Calculated properties

Formula	Symmetry	Theory	Result
ZrTe (zirconium monotelluride)	No. 186	DFT (PBEsol)	volume of the unit cell 108.4 Å³; number of formula units Z 2; volume per atom 27.11 Å³
ZrCoNi2Al4	P4/mmm	MS-B86bl	volume of the unit cell 110.0 Å³; number of formula units Z 1
Y₃AlO	No. 221	r2SCAN+rVV10	volume of the unit cell 104.2 Å³; number of atoms in the cell 5; volume per atom 20.84 Å³
Ag₇BeCdIn₂₃As₁₆Se₁₆	No. 111	HSEsol	volume of the unit cell (Z = 1) 1738 Å³; volume per atom 27.16 Å³
body-centered cubic argon	-	r2SCAN+D3(BJ)	volume of the unit cell (2 atoms) 76.15 Å³
RbMgSbI6	P312	r2SCAN meta-GGA	volume of the unit cell (9 atoms) 416.8 Å³
SnPbSi6	R3m	DFT-LDA	volume of the unit cell (hexagonal axes) 554.2 Å³; number of formula units Z 3
NiAs-type SnCu	-	rMS-RPBEl	volume of the unit cell 74.36 Å³; number of formula units Z 2; volume per atom 18.59 Å³
Ag₄TeSeS₆	No. 6	DFT (PBEsol)	volume of the unit cell 254.3 Å³; number of atoms in the cell 12
CsZr4N5	R-3m	DFT (PBEsol)	volume of the unit cell (hexagonal axes) 413.7 Å³; number of atoms in the cell 30
CaTa₂N₃	No. 193	r2SCAN meta-GGA	volume of the unit cell 270.2 Å³; number of atoms in the cell 24
Ru₃Co₂NiAl₆	No. 65	DFT (PBEsol)	volume of the unit cell (Z = 2) 297.1 Å³
Cu₅Sb	No. 65	r2SCAN meta-GGA	volume of the unit cell (12 atoms) 160.2 Å³; volume per atom 13.35 Å³
C18H12O14Yb2	P-1	r2SCAN+rVV10	volume of the unit cell 481.2 Å³; number of atoms in the cell 46
SnHf₂S₂Se₄	No. 5	BEEF-vdW	volume of the unit cell (18 atoms) 495.0 Å³; volume per atom 27.50 Å³
AuIn	P-3m1	MACE-MPA-0 (machine-learned potential)	volume of the unit cell 97.26 Å³; number of formula units Z 2; volume per atom 24.31 Å³